Calculated properties

monoclinic Y3Ga4Si2 in No. 12 was studied in r²SCAN, where its nearest neighbours (Ga–Si) equals 2.36 Å and its nearest neighbours (Y–Ga) equals 3.11 Å.